r2SCAN meta-GGA predicts that Fe1 Ge3 Ti4 [I4/mcm] has a minimum Fe–Fe interatomic distance of 2.49 Å, a minimum Ge–Ge interatomic distance of 2.49 Å, a minimum Fe–Ge interatomic distance of 2.51 Å and a minimum Ti–Ge interatomic distance of 2.64 Å.
HSE06 hybrid DFT gives Rh1 Ti2 [I4/mmm] an electronic DOS in a window of about ±0.2 eV centered on the Fermi energy of 0.321 states/eV per atom and a mean Fermi speed of 5.575 10⁵ m/s.
r2SCAN meta-GGA gives inverse spinel magnesium orthostannate [Imma] (temp. 300 K) a heat-carrier mean free path (median) of 140 nm, a thermal-conductivity-weighted median phonon group velocity of 4.0 km s⁻¹ and a median lifetime of the phonons responsible for heat conduction of 30 ps.
r2SCAN+rVV10 predicts that Cd1 Te2 Tl2 [Ibam] has a formation energy from the elements of -0.36 eV per atom.
r2SCAN meta-GGA gives the (201) surface plane of Al1 Hf2 Os4 Sb1 [P4/mmm] a surface energy γ of 2.74 J/m2.
r2SCAN shifted to the HSE06 gap predicts that Ca4 Cd1 O5 [I4/m] has a refractive index perpendicular to the c axis at 589 nm of 1.94 and a refractive index along the c axis at 589 nm of 1.95.
r2SCAN+U gives O12 Pb1 U4 [C2/m] an E_hull of 47 meV atom⁻¹ and a mass density of 7.63 g/cm³.
r2SCAN with HSE06 band edges gives the La(Sr) defect in strontium orthogermanate (Sr2GeO4) [Pna21] (4a site, fractional coordinates 0.13, 0.73, 0.77, growth limit where the defect forms most readily) a formation energy (charge +1, Fermi level at VBM) of -3.38 eV and a formation energy (charge -1, Fermi level at VBM) of 5.75 eV.
r2SCAN+rVV10 predicts that CuTiSn2Se5 [Cmc21] has a minimum Cu–Se interatomic distance of 2.36 Å, a minimum Ti–Se interatomic distance of 2.53 Å and a minimum Sn–Se interatomic distance of 2.68 Å.
r2SCAN meta-GGA gives Ti3O3N2 [Cm] a mh* (∥ b) of 1.2 m_0, a m* of holes at 4° from the c-axis of 1.3 m_0 and a mh* (4° from a*) of 3.3 m_0.
r2SCAN+rVV10 predicts that C14H14N2O [P-1] has an E_hull of 175 meV atom⁻¹, an E_coh per atom of 5.02 eV per atom and a mass density of 1.38 g/cm³.
r2SCAN meta-GGA gives Ca3 Ce2 N6 Pu1 [C2/m] an atomic volume of 15.5 A^3/atom.
r2SCAN meta-GGA gives Ag1 Cr1 Se4 Zr1 [Imma] a B/G of 3.31, a vl of 4.09 km s⁻¹, a transverse sound velocity of 1.90 km s⁻¹, a vm of 2.14 km s⁻¹, a ΘD of 221 K and a minimum lattice thermal conductivity of 0.53 W m-1 K-1.
r2SCAN meta-GGA predicts that MgPt4Cu3 [Pmma] has a formation energy from the elements of -0.34 eV per atom.
DFT (PBEsol) gives Br2 Li5 N1 [Immm] (shear strain of +3.38% between the [010] and [100] directions) a total energy per atom referenced to zero strain of 1.484 meV atom⁻¹ and a shear stress component of 0.836 GPa.
r2SCAN meta-GGA predicts that Co1 Cs2 N1 [I4/mcm] has an atomic volume of 36.2 A^3/atom.